DFT results

crystal, symmetry, method, D_calc [g/cm^3], energy relative to the most stable decomposition products [meV per atom], energy of cohesion [eV atom⁻¹], DOS at the Fermi level [per eV per atom]
GaPt₂Fe₇, "Cmmm, orthorhombic", DFT (r2SCAN), 10.91, 84, 4.84, 0.63